* high-pressure clinoenstatite (MgSiO3), Si vacancy: r²SCAN with HSE06 band edges unpaired electrons (charge -4) 0.00